Compound & Space group & System & Method & Remark & Result \\
\hline
TiTaNbMo & Imm2 & - & r2SCAN & - & Ti 3d partial density of states at the Fermi level per eV per Ti atom 1.14; Ta 5d partial density of states at the Fermi level per eV per Ta atom 0.79; Nb 4d partial density of states at the Fermi level per eV per Nb atom 1.04; Mo 4d partial density of states at the Fermi level per eV per Mo atom 0.56 \\
tetragonal Mg$_2$HgZnSe$_4$(100) surface & I$\bar{4}$2m & t$_{film}$ = 11.9 Å & HSEsol & - & calculated minimum direct energy gap 2.226 eV \\
trigonal Ba$_3$Sr$_4$Ge$_{13}$ & P3 & - & r2SCAN & - & density ρ 5.23 g/cm^3; energy above the convex hull of competing phases 53 meV atom⁻¹; cohesive energy 3.75 eV per atom; DOS at E$_F$ 0.32 per eV per atom \\
rhombohedral SrHfO$_3$ & R$\bar{3}$ & 600 K & r2SCAN & - & lattice contribution to the thermal conductivity along a within one grain of size 100 nm 3.1 W/mK; phonon thermal conductivity in the b direction inside one 100 nm grain 3.1 W/mK; c-axis κ$_{ph}$ within one 100 nm crystallite 2.1 W/mK \\
Ru2CrGe & Fm-3m & - & r2SCAN & - & V/N 13.3 A^3/atom \\
RbCuTe & C2/m & - & HSE06 & - & calculated VBM–CBM gap 1.43 eV \\
tetragonal In$_2$GaP$_2$Sb & I$\bar{4}$m2 & at a pressure of 2 GPa & r2SCAN & - & ΔV/V$_0$ -2.849 % \\
rhombohedral NaLaSeS & R3m & - & r²SCAN with spin–orbit coupling & - & bandgap (r2SCAN, SOC included) 2.60 eV \\
tetragonal Ca$_2$LaCBi & P4/mmm & - & r²SCAN+rVV10 & - & bare conduction-electron plasma energy E$_p$ 2.56 eV; minimum principal-axis bare plasma energy ħω_p,min 2.23 eV; lowest plasmon energy ħω_pl 13.13 eV; absorptance averaged over the solar spectrum in the opaque limit 65 %; visible light transmittance of a 10 nm film 40 %; spectral width of the hyperbolic regime 0.00 eV \\
double perovskite Ba$_2$ScNbO$_6$ & - & - & AK13 & - & ε$_∞$ (isotropic average) 4.744; n$_∞$ (orientational average) 2.178; extraordinary minus ordinary refractive index 0.000 \\
cubic TiS2 & Fd-3m & - & r2SCAN & - & absorptance averaged over the solar spectrum in the opaque limit 61 %; visible light transmittance of a 10 nm film 45 %; average interband contribution to Im(ε) in the 800–2500 nm range 9.1 \\
Hf3Ru4Ga & R-3m & - & r2SCAN & - & reflectance trough wavelength 580 nm; reflectivity at the dip wavelength 44 % \\
rhombohedral Cu$_3$TaS$_3$Te & R3m & - & BEEF-vdW & - & lowest Γ-point phonon frequency excluding acoustic modes (imaginary reported as negative) 74.07 1/cm \\
amorphous Si62Al38 oxynitride with 10% N & - & - & r²SCAN+rVV10 & a learned potential made the glass & harmonic phonon specific heat at 100 K 0.241 J g⁻¹ K⁻¹; harmonic phonon specific heat at 150 K 0.401 J g⁻¹ K⁻¹; harmonic phonon specific heat at 200 K 0.539 J g⁻¹ K⁻¹; harmonic phonon specific heat at 250 K 0.655 J g⁻¹ K⁻¹; harmonic phonon specific heat at 300 K 0.750 J g⁻¹ K⁻¹; harmonic phonon specific heat at 400 K 0.892 J g⁻¹ K⁻¹ \\
rhombohedral Na$_2$AgSnCl$_6$ & R3 & - & r²SCAN+rVV10 & - & reflectance trough wavelength 600 nm; reflectivity at the dip wavelength 3 % \\
tetragonal Ni$_{11}$Ge$_2$Se$_4$ & P4mm & - & r²SCAN+rVV10 & - & 3d orbital population per Ni atom (occupied states) 8.9; centre of gravity of the occupied Ni 3d states with respect to the Fermi energy -2.22 eV; 4s orbital population per Ge atom (occupied states) 1.5; centre of gravity of the occupied Ge 4s states with respect to the Fermi energy -10.31 eV; 4p orbital population per Ge atom (occupied states) 3.1; centre of gravity of the occupied Ge 4p states with respect to the Fermi energy -5.16 eV \\
IrCu & I41/amd & - & rev-vdW-DF2 & - & lowest Γ-point phonon frequency excluding acoustic modes (imaginary reported as negative) 127.1 1/cm \\
orthorhombic La$_2$PuTaN$_5$ & Cmc2$_1$ & - & r2SCAN & - & electron m* (∥ c) 0.77 m₀; effective mass of electrons along the crystallographic a axis 1.1 m₀; b-axis electron effective mass 1.7 m₀ \\
B6S & R-3m & - & r²SCAN+rVV10 & - & density ρ 2.60 g/cm^3; energy above the convex hull of competing phases 34 meV atom⁻¹; cohesive energy 6.12 eV per atom \\
monoclinic AgZnPO$_4$ & P2$_1$ & Zn-site vacancy, Wyckoff position 2a at (0.48, 0.69, 0.17), chemical potentials set by the host's decomposition phases & r²SCAN with HSE06 band edges & further charges may be stable & formation energy (E$_F$ = E$_g$/2) 1.17 eV \\
triclinic As$_4$S$_3$O & P1 & (001) biaxial strain, ε = +3% & rVV10 & - & E$_{strain}$ 8.842 meV atom⁻¹; half-trace of the in-plane stress tensor (compression negative) 1.967 GPa \\
K2Np3O8(SeO3)2 & P-1 & - & r2SCAN & - & m*$_{DOS}$ (electrons) 16 m₀; N$_C$ (300 K) 1.5e+21 per cm³; spacing of the two lowest conduction bands in the spin channel of the CBM 0.08 eV; m$_{dh}$* 21 m₀; effective valence band density of states (300 K) 2.4e+21 per cm³; E(VB) − E(VB−1) in the spin channel of the valence-band maximum 0.01 eV \\
hexagonal La$_2$O$_2$S & - & with r2SCAN cell and atomic positions & r²SCAN with independent particles and HSE06's gap, where absorption reaches 1 per μm & by direct transitions alone, 0.52 eV above the indirect gap & calculated optical gap E$_{opt}$ 4.63 eV \\
HfMo5 & Cmmm & - & r2SCAN & - & V/N 16.3 A^3/atom \\
BaLaON & Pca21 & at 300 K & r2SCAN & - & median mean free path of heat-carrying phonons 25 nm; κ-weighted median phonon speed 2.2 km s⁻¹; median lifetime of the phonons responsible for heat conduction 12 ps \\
monoclinic Sr$_3$Al$_2$P$_4$ & C2/c & - & r2SCAN & - & m*$_{DOS}$ (electrons) 0.82 m₀; N$_C$ (300 K) 1.9e+19 per cm³; energy separation to the next conduction band 0.09 eV; effective mass of a hole (m*$_h$) 0.50 m₀; m$_{dh}$* 0.65 m₀; effective valence band density of states (300 K) 1.3e+19 per cm³ \\
monoclinic Ag$_2$Al$_2$S$_3$Te & C2 & under uniaxial strain of -0.8% in the [001] direction & PBEsol & - & average electron effective mass 0.19 m₀ \\
monoclinic Zr$_4$CON$_2$ & P2/m & - & r2SCAN & - & average QTAIM atomic volume of Zr 11.8 Å^3; average QTAIM atomic volume of C 14.2 Å^3; average QTAIM atomic volume of O 12.0 Å^3; average QTAIM atomic volume of N 12.7 Å^3 \\
orthorhombic Mg$_2$Zn$_5$Ga$_4$ & Immm & - & r2SCAN & - & reflectivity (450 nm) 78 %; reflectivity (550 nm) 76 %; reflectivity (633 nm) 76 %; reflectivity (650 nm) 75 % \\
SrPdSb & P63/mmc & (11-20) surface, 4.5 Å film & PBEsol & - & E$_{surf}$ 0.87 J m-2 \\
monoclinic NbMoAs$_2$S$_4$ & P2$_1$/c & - & PBEsol & - & E$_{form}$ -0.75 eV per atom \\
rhombohedral Na$_2$Zn$_9$Al$_8$ & R$\bar{3}$m & - & r²SCAN, for the best-conducting or the mean polarisation & above a zero of ε1 at 0.78 eV that is too damped to count & E$_{pl}$ of the lowest plasmon mode (best-conducting or average polarization) 13.40 eV \\